Computed values

| formula | symmetry | method | remark | result |
|---|---|---|---|---|
| Fe7As | Im-3m, No. 229 | r2SCAN | - | unit cell volume 193.6 Å³; number of formula units Z 2; volume per atom 12.10 Å³ |
| HfIr5Al4 | P4/mmm, No. 123 | SevenNet-0 (machine-learned potential) | - | unit cell volume (Z = 1) 143.7 Å³ |
| TiSn3Sb5 | Pmmm | r2SCAN | - | unit cell volume (18 atoms) 495.9 Å³ |
| La2PbSnO6 | I4/m, No. 87 | MACE-MPA-0 (machine-learned potential) | - | unit cell volume (Z = 2) 316.0 Å³ |
| Rb2SiSb2 | Ibam | r2SCAN | - | unit cell volume 791.2 Å³; number of atoms in the cell 20; volume per atom 39.56 Å³ |
| zinc-blende SrO | - | LDA | - | unit cell volume 165.9 Å³; number of formula units Z 4 |
| AlIn5P6 | P-31m, No. 162 | HSE06 | - | unit cell volume (12 atoms) 241.0 Å³ |
| SnGe8Si3 | P3m1, No. 156 | PBEsol | - | unit cell volume 275.3 Å³; number of atoms in the cell 12; volume per atom 22.94 Å³ |
| Hf4Ni3Au | Pm | HISS | - | unit cell volume 136.3 Å³; number of formula units Z 1 |
| MgIrIn5 | P4/mmm, No. 123 | r2SCAN | - | unit cell volume 159.0 Å³; number of atoms in the cell 7 |
| Zn8S2TeSe5 | Pm, No. 6 | Stillinger-Weber (force field) | - | unit cell volume (16 atoms) 366.2 Å³; volume per atom 22.89 Å³ |
| NiCrF6 | P-31c, No. 163 | r²SCAN+U | - | unit cell volume (Z = 2) 180.2 Å³; volume per atom 11.26 Å³ |
| Ca7MgSi8Te8O48 | P312, No. 149 | r²SCANh | - | unit cell volume 831.6 Å³; number of formula units Z 1; volume per atom 11.55 Å³ |
| CuGa2Al3O8 | P1 | MACE-MPA-0 (machine-learned potential) | doubtful | unit cell volume 144.8 Å³; number of formula units Z 1 |
| Hg2CdSeTe2 | Cm, No. 8 | PBEsol | - | unit cell volume (12 atoms) 388.6 Å³ |
| RbCl2F | P4/mmm, No. 123 | r2SCAN | - | unit cell volume (4 atoms) 107.4 Å³ |
| SrLaMo | P4/nmm, No. 129 | r2SCAN | - | unit cell volume 1110 Å³; number of atoms in the cell 30 |
| Y4InN5 | Immm, No. 71 | PBEsol | - | unit cell volume (Z = 2) 279.8 Å³ |
| CTeO5 | C2/m | r²SCAN+rVV10 | - | unit cell volume (Z = 4) 350.3 Å³; volume per atom 12.51 Å³ |
| Lu | P63/mmc, No. 194 | revPBE+D3 | - | unit cell volume (2 atoms) 55.52 Å³ |
| Mg4SiS6 | Cc, No. 9 | r2SCAN | - | unit cell volume 949.5 Å³; number of atoms in the cell 44 |
| B2AsN | P-4m2, No. 115 | SCAN | - | unit cell volume 38.08 Å³; number of formula units Z 1 |
| CuAl3 | P-3m1, No. 164 | PBEsol | - | unit cell volume (Z = 1) 58.81 Å³ |
| NbP2 | C2/m, No. 12 | PBEsol | - | unit cell volume (12 atoms) 187.4 Å³; volume per atom 15.62 Å³ |
| FeVO4 | Immm, No. 71 | CHGNet 0.3.0 (machine-learned potential) | - | unit cell volume (Z = 2) 124.4 Å³; volume per atom 10.37 Å³ |
| BAsH5Br | Cmc21 | rev-vdW-DF2 | - | unit cell volume 471.1 Å³; number of atoms in the cell 32; volume per atom 14.72 Å³ |
| WVS4 | C2/m, No. 12 | PBE+D3(BJ) | - | unit cell volume (24 atoms) 405.7 Å³ |
| K2Be(CO3)2 | C2, No. 5 | r2SCAN | - | unit cell volume 306.9 Å³; number of atoms in the cell 22 |
| In2GaAlSe6 | P-6m2 | vdW-DF-C09 | - | unit cell volume 248.3 Å³; number of formula units Z 1 |
| TlNbOBr4 | C2, No. 5 | vdW-DF-cx | - | unit cell volume (Z = 2) 376.2 Å³ |
| ordered In0.25Al0.75P | Pm, No. 6 | GFN1-xTB (tight binding) | - | unit cell volume (8 atoms) 181.5 Å³ |
| Ba2ZnO3 | C2/c | MACE-MPA-0 (machine-learned potential) | - | unit cell volume 879.6 Å³; number of atoms in the cell 48 |